Simulation summary

Task: estimate the r2SCAN+rVV10 result for PtNbSe4 (space group Cm, No. 8).
Answer: absorption cross section per particle volume (C_abs/V) for a small sphere immersed in water, 400 to 700 nm 10 μm²/μm³ and absorption cross section per particle volume (C_abs/V) for a small sphere immersed in water, 700 to 1350 nm 5.6 μm²/μm³

Task: estimate the r2SCAN result for BaLa2ZnO5 (space group I4/mcm).
Answer: root-mean-square displacement of Ba along one axis at 0 K 0.038 Å, root-mean-square displacement of La along one axis at 0 K 0.033 Å, root-mean-square displacement of Zn along one axis at 0 K 0.040 Å and root-mean-square displacement of O along one axis at 0 K 0.064 Å

Q: What does r2SCAN give for Ga5Cu2Ca (space group Immm, No. 71)?
A: The interband contribution to ε2 at 0.5 eV is 41, the interband contribution to ε2 at 0.75 eV is 44, the interband contribution to ε2 at 1 eV is 39, the interband contribution to ε2 at 1.25 eV is 37, the interband contribution to ε2 at 1.5 eV is 45 and the interband contribution to ε2 at 2 eV is 39.

Q: What does r2SCAN+rVV10 give for AgV2Te4 (space group P3m1, No. 156)?
A: The atomic volume is 25.8 A^3/atom.

Q: What does r2SCAN with HSE06 band edges give for the Si(100)/HfSi interface, with segregated Pt (remark: this method failed its lab check)?
A: The Ec − EF at the interface is 0.67 eV and the EF − Ev at the interface is 0.45 eV.

Q: What does mBEEF give for Ni3Ir3CrV (space group P-6m2, No. 187)?
A: The computed electronic band gap is 0.00 eV.

Task: estimate the r2SCAN result for GaCu2SeS2 (space group Cc, No. 9).
Answer: Cu 3d partial density of states at the Fermi level per eV per Cu atom 0.63, Ga 4s partial density of states at the Fermi level per eV per Ga atom 0.008, Ga 4p partial density of states at the Fermi level per eV per Ga atom 0.040, Se 4p partial density of states at the Fermi level per eV per Se atom 0.34 and S 3p partial density of states at the Fermi level per eV per S atom 0.58

Q: What does r2SCAN give for the (110) surface of Pd6Y2B (space group Fm-3m, No. 225)?
A: The surface energy per unit area is 1.56 J/m².